First-principles data

When Sc4SnGeC [#63] is calculated with DFT-r2SCAN, the reflectance (λ = 450 nm) is 42 %, the reflectance (λ = 550 nm) is 48 %, the reflectance (λ = 633 nm) is 50 % and the reflectance (λ = 650 nm) is 50 %.

We ran DFT-r2SCAN on Sc2Pd3Sn [#164] and found that its reflectance (λ = 450 nm) is 33 %, its reflectance (λ = 550 nm) is 39 %, its reflectance (λ = 633 nm) is 45 % and its reflectance (λ = 650 nm) is 46 %.

When Y4Au3Al [#25] is calculated with DFT-r2SCAN, the reflectance (λ = 450 nm) is 45 %, the reflectance (λ = 550 nm) is 57 %, the reflectance (λ = 633 nm) is 61 % and the reflectance (λ = 650 nm) is 61 %.

When Y2PtAs2 [#186] is calculated with DFT-r2SCAN, the reflectance (λ = 450 nm) is 40 %, the reflectance (λ = 550 nm) is 37 %, the reflectance (λ = 633 nm) is 47 % and the reflectance (λ = 650 nm) is 47 %.

We ran DFT-r2SCAN on PrNi2Si2 [I4/mmm] and found that its reflectance (λ = 450 nm) is 38 %, its reflectance (λ = 550 nm) is 33 %, its reflectance (λ = 633 nm) is 42 % and its reflectance (λ = 650 nm) is 44 %.

When La4Ni3Au [#25] is calculated with DFT-r2SCAN, the reflectance (λ = 450 nm) is 53 %, the reflectance (λ = 550 nm) is 54 %, the reflectance (λ = 633 nm) is 56 % and the reflectance (λ = 650 nm) is 57 %.

When Mg5Ga6 [#193] is calculated with DFT-r2SCAN, the reflectance (λ = 450 nm) is 75 %, the reflectance (λ = 550 nm) is 76 %, the reflectance (λ = 633 nm) is 71 % and the reflectance (λ = 650 nm) is 71 %.

When Y2Ni3Ga [#194] is calculated with DFT-r2SCAN, the reflectance (λ = 450 nm) is 55 %, the reflectance (λ = 550 nm) is 61 %, the reflectance (λ = 633 nm) is 59 % and the reflectance (λ = 650 nm) is 59 %.